DFT results

OFR2 run on ZnCu2Br4 (#111) finished: volume of the unit cell (Z = 1) = 169.9 Å³
PBE+U run on NiMg2Cs3F9 (#194) finished: cell volume V = 476.7 Å³, number of atoms in the cell = 30
MACE-MPA-0 (machine-learned potential) run on ScAlO3 (#12) finished: conventional cell volume = 231.2 Å³, number of formula units Z = 4, volume per atom = 11.56 Å³
r2SCAN+U+rVV10 run on quadruple perovskite Fe4Cu3NdO12 finished: volume of the unit cell (Z = 2) = 402.4 Å³
GGA-PBE run on AlRuLa2O6 (#148) finished: volume of the unit cell (hexagonal axes) = 357.2 Å³, number of formula units Z = 3
r²SCAN run on TmTa2Pt15Sn2 (P4/mmm) finished: cell volume = 323.0 Å³, number of formula units Z = 1
r2SCAN+rVV10 run on Tl2WO4 (P-3m1) finished: unit cell volume = 268.9 Å³, number of formula units Z = 2
GGA-PBE run on MgPd2Li (#225) finished: conventional cell volume = 237.4 Å³, number of formula units Z = 4
r²SCAN run on Mo3Hf3GeAs2 (#189) finished: unit-cell volume (9 atoms) = 152.0 Å³
MS0 run on Sn2Co2Ca (#139) finished: unit cell volume (10 atoms) = 195.3 Å³
r²SCAN run on Li5PSe4F2 (#38) finished: volume of the unit cell = 442.1 Å³, number of formula units Z = 2
r²SCAN run on hcp thallium metal finished: unit cell volume = 60.20 Å³, number of atoms in the cell = 2